Within PET-OMat-S (machine-learned potential), CoLi$_3$Ni$_{12}$ (No. 123) is found to have a volume of the conventional unit cell of 171.9 Å³ and a number of atoms in the cell of 16.
barium magnesium tetrafluoride (BaMgF$_4$) (No. 36) was studied in DFT-PBE, where its unit cell volume equals 365.8 Å³, its number of atoms in the cell equals 24 and its volume per atom equals 15.24 Å³.
Within MACE-MPA-0 (machine-learned potential), Au$_4$CeZn$_2$ (No. 139) is found to have a unit cell volume (14 atoms) of 268.3 Å³.
Within rVV10, OPb$_4$S$_3$ (No. 6) is found to have a unit cell volume (8 atoms) of 212.2 Å³ and a volume per atom of 26.52 Å³.
Be2CdHgTe4 (I-4) was studied in DFT (r2SCAN), where its volume of the unit cell equals 450.7 Å³, its number of formula units Z equals 2 and its volume per atom equals 28.17 Å³.
CoMnP (No. 189) was studied in DFT-PBE, where its cell volume (9 atoms) equals 101.8 Å³.
Within DFT (r2SCAN), AsCe$_2$NO (No. 156) is found to have a volume of the conventional unit cell of 92.50 Å³ and a number of formula units Z of 1.
Within DFT-PBEsol, BiIn$_5$P$_2$Sb$_2$ (No. 160) is found to have a unit cell volume (hexagonal axes) of 940.2 Å³, a number of formula units Z of 3 and a volume per atom of 31.34 Å³.
Within optB88-vdW, MgO$_2$Zn (No. 166) is found to have a unit-cell volume (hexagonal axes) of 118.2 Å³ and a number of formula units Z of 3.
LaMo$_2$N$_6$Y (No. 11) was studied in DFT (r2SCAN), where its unit cell volume (20 atoms) equals 309.8 Å³.
Within DFT (r2SCAN), Ti3Nb2Sb (P-3m1) is found to have a volume of the unit cell (6 atoms) of 109.4 Å³.
Within SevenNet-l3i5 (machine-learned potential), Hg$_5$MgTe$_6$ (No. 155) is found to have a unit-cell volume (hexagonal axes) of 1313 Å³, a number of formula units Z of 3 and a volume per atom of 36.48 Å³.
Within hybrid DFT (HSE06), AlTe (Fm-3m) is found to have a unit cell volume of 195.6 Å³ and a number of atoms in the cell of 8.
Within DFT (r2SCAN), Ge$_3$Hg$_3$O$_{17}$Si$_5$ (No. 1) is found to have a unit-cell volume of 476.0 Å³ and a number of atoms in the cell of 28.
AuInSe$_2$ (No. 156) was studied in DFT (LDA), where its unit cell volume equals 106.8 Å³, its number of formula units Z equals 1 and its volume per atom equals 26.70 Å³.
Within DFT (r2SCAN), In<sub>3</sub>GaAlP<sub>5</sub> (R3m, No. 160) is found to have a conventional cell volume (hexagonal axes) of 705.3 Å³, a number of atoms in the cell of 30 and a volume per atom of 23.51 Å³.
Within DFT (r2SCAN), La$_2$STe$_2$ (No. 164) is found to have a cell volume V of 186.6 Å³, a number of formula units Z of 1 and a volume per atom of 37.31 Å³.
Within r²SCAN+rVV10, Ba3TeS2 (P-3m1) is found to have a unit cell volume of 215.0 Å³ and a number of atoms in the cell of 6.
La$_3$O$_6$Ti (No. 189) was studied in DFT (r2SCAN), where its conventional cell volume equals 202.3 Å³, its number of formula units Z equals 1 and its volume per atom equals 20.23 Å³.
Co$_3$Mn$_2$RuSn$_2$ (No. 69) was studied in MACE-MPA-0 (machine-learned potential), where its volume of the unit cell (32 atoms) equals 450.0 Å³.
Ru7Fe5B3 (P2/m) was studied in DFT-PBE, where its unit cell volume equals 354.0 Å³ and its number of formula units Z equals 2.
AuPd$_2$Sn$_2$ (No. 12) was studied in DFT (r2SCAN), where its volume of the unit cell (Z = 2) equals 197.7 Å³.
Within r²SCAN+SOC, C$_4$NbTaW$_2$ (No. 47) is found to have a unit-cell volume of 86.05 Å³ and a number of atoms in the cell of 8.
Within OFR2, N$_6$TiZr$_5$ (No. 123) is found to have a unit cell volume (12 atoms) of 138.9 Å³.
Within DFT (r2SCAN), BiCu$_2$Y$_5$ (No. 140) is found to have a cell volume of 827.8 Å³ and a number of atoms in the cell of 32.
Li2NbTaO6 (R3) was studied in DFT-PBE, where its unit cell volume (hexagonal axes) equals 345.0 Å³ and its number of formula units Z equals 3.
AgTi$_2$ (No. 139) was studied in AM05, where its volume of the conventional unit cell equals 99.61 Å³, its number of atoms in the cell equals 6 and its volume per atom equals 16.60 Å³.
Ag$_2$NiSi (No. 194) was studied in MACE-MPA-0 (machine-learned potential), where its cell volume equals 126.6 Å³ and its number of atoms in the cell equals 8.
La$_3$Mg$_2$O$_9$Ta (No. 14) was studied in hybrid DFT (HSE06), where its volume of the conventional unit cell equals 760.2 Å³ and its number of formula units Z equals 4.
potassium orthogermanate (K$_4$GeO$_4$) (No. 2) was studied in DFT (r2SCAN), where its cell volume equals 329.6 Å³ and its number of atoms in the cell equals 18.
CuCr2N3 (R-3m) was studied in DFT (r2SCAN), where its unit cell volume (hexagonal axes, Z = 3) equals 179.1 Å³ and its volume per atom equals 9.950 Å³.
Sc3Cu4 (I4/mmm) was studied in DFT-PBEsol, where its unit cell volume (14 atoms) equals 223.1 Å³.